| Formula | Symmetry | Functional | Excess of the least direct gap over the band gap by DD-r2SCANH [eV] |
|---|---|---|---|
| monoclinic MgLi$_{2}$GeO$_{4}$ | Pc | DD-r2SCANH with spin-orbit coupling | 0.00 |
| monoclinic CdMg$_{2}$Te$_{3}$ | Cc | DD-r2SCANH with spin-orbit coupling | 0.00 |
| orthorhombic Fr$_{4}$SeCl$_{2}$ | Cmmm | DD-r2SCANH with spin-orbit coupling | 0.17 |
| α-RbN$_{3}$ | I4/mcm | DD-r2SCANH with spin-orbit coupling | 0.00 |